Calculations on V₂Ru₃Si in Cmmm with r²SCAN yield a mean-field estimate of the ordering temperature of 385 K, a Weiss temperature of 379 K and a bandwidth of the spin-wave dispersion of 496 meV.
With r²SCAN, we obtain for Ti₃CrIr₂ in P4/mmm a mean-field estimate of the ordering temperature of 558 K, a Weiss temperature of 558 K and a bandwidth of the spin-wave dispersion of 422 meV.
With r²SCAN, we obtain for CrFeP in Pnma a mean-field estimate of the ordering temperature of 1300 K, a Weiss temperature of -1280 K and a bandwidth of the spin-wave dispersion of 284 meV.
Calculations on Sc₂HfAl₃ in Imma with r²SCAN yield a mean-field estimate of the ordering temperature of 127 K and a Weiss temperature of 127 K.
Calculations on CaCoF₅ in P2₁/c with r²SCAN+U yield a mean-field estimate of the ordering temperature of 141 K, a Weiss temperature of -145 K, a bandwidth of the spin-wave dispersion of 18 meV, a largest spin-wave velocity of 10 km s⁻¹ and a lowest spin-wave speed c_min of 0.81 km s⁻¹.
With r²SCAN+U, we obtain for Fe4O3F5 in P-1 a mean-field estimate of the ordering temperature of 709 K and a Weiss temperature of -829 K.
With r²SCAN+U, we obtain for CaNiPtO4 in Imma a mean-field estimate of the ordering temperature of 18 K, a Weiss temperature of 6.4 K, a bandwidth of the spin-wave dispersion of 11 meV, a largest spin-wave velocity of 1.0 km s⁻¹ and a lowest spin-wave speed c_min of 0.14 km s⁻¹.
Calculations on Mg₆MnS₈ in Fm3̄m with r²SCAN yield a mean-field estimate of the ordering temperature of 11 K, a Weiss temperature of -33 K, a bandwidth of the spin-wave dispersion of 3.8 meV and a largest spin-wave velocity of 3.0 km s⁻¹.
Calculations on LaY₂Pd in Cmcm with r²SCAN yield a mean-field estimate of the ordering temperature of 132 K and a Weiss temperature of 130 K.
Calculations on Sc₅CoRu₄ in P4/mmm with r²SCAN yield a mean-field estimate of the ordering temperature of 600 K and a Weiss temperature of 600 K.
Calculations on Ba₃ScZr₂O₉ in P3̄m1 with r²SCAN yield a mean-field estimate of the ordering temperature of 105 K, a Weiss temperature of 104 K and a bandwidth of the spin-wave dispersion of 738 meV.
With r²SCAN+U, we obtain for FeAs2O6 in C2/m a mean-field estimate of the ordering temperature of 16 K, a Weiss temperature of -19 K, a bandwidth of the spin-wave dispersion of 2.2 meV and a largest spin-wave velocity of 1.9 km s⁻¹.
Calculations on Ta3FeAl2C in Fd-3m with r²SCAN yield a mean-field estimate of the ordering temperature of 390 K, a Weiss temperature of -628 K and a bandwidth of the spin-wave dispersion of 282 meV.
With r²SCAN, we obtain for Sr₂CoFeO₆ in I4/mmm a mean-field estimate of the ordering temperature of 959 K, a Weiss temperature of 954 K and a bandwidth of the spin-wave dispersion of 350 meV.
With r²SCAN, we obtain for pyrite iridium dioxide a mean-field estimate of the ordering temperature of 183 K, a Weiss temperature of 183 K and a bandwidth of the spin-wave dispersion of 277 meV.
Calculations on Ba4NiOs2O12 in R-3m with r²SCAN yield a mean-field estimate of the ordering temperature of 331 K, a Weiss temperature of 164 K and a bandwidth of the spin-wave dispersion of 328 meV.
With r²SCAN, we obtain for IrPdPt₆ in P4/mmm a mean-field estimate of the ordering temperature of 177 K and a bandwidth of the spin-wave dispersion of 442 meV.
Calculations on CaLaFeSnO₆ in Pc with r²SCAN+U yield a mean-field estimate of the ordering temperature of 43 K and a Weiss temperature of -113 K.
Calculations on Sr₃RhO₆ in C2/m with r²SCAN yield a mean-field estimate of the ordering temperature of 54 K and a Weiss temperature of -122 K.
With r²SCAN, we obtain for Bi₂ZnRhO₆ in R3 a mean-field estimate of the ordering temperature of 225 K, a Weiss temperature of 225 K and a bandwidth of the spin-wave dispersion of 179 meV.